Q: What does r²SCAN+D3(BJ) give for Zr3S4Te2 (space group P3m1) (-3% biaxial strain in the (0001) plane)?
A: The ε_⊥ (normal to the (0001) plane) is 1.376 %.

Q: What does r²SCAN give for GaAl₂N₃ (space group P3m1) (+1% biaxial strain in the (0001) plane)?
A: The ε_⊥ (normal to the (0001) plane) is -0.372 %.

Q: What does HSE give for CdIn₄P₄S (space group R3m) (+1% biaxial strain in the (0001) plane)?
A: The ε_⊥ (normal to the (0001) plane) is -0.660 %.

Task: estimate the HSE result for K₂NaBi (space group P6₃/mmc) (-2% biaxial strain in the (0001) plane).
Answer: ε_⊥ (normal to the (0001) plane) 1.001 %

Q: What does r²SCAN+D3(BJ) give for GaBNAs (space group P6̄m2) (+0.5% biaxial strain in the (0001) plane)?
A: The ε_⊥ (normal to the (0001) plane) is -0.014 %.

Q: What does r²SCAN+rVV10 give for Ta₂WVTe₈ (space group P3m1) (-0.8% biaxial strain in the (0001) plane)?
A: The ε_⊥ (normal to the (0001) plane) is 0.347 %.

Task: estimate the r²SCAN result for ScCu₂GaO₄ (space group P3̄m1) (+2.25% biaxial strain in the (0001) plane).
Answer: ε_⊥ (normal to the (0001) plane) -1.077 %